SevenNet-0 (machine-learned potential) predicts that SrHfO3 (space group Imma) has a unit cell volume of 278.4 Å³ and a number of atoms in the cell of 20. DFT (r2SCAN) predicts that RuTeTh (space group F4̄3m) has a unit cell volume of 298.1 Å³, a number of atoms in the cell of 12 and a volume per atom of 24.84 Å³.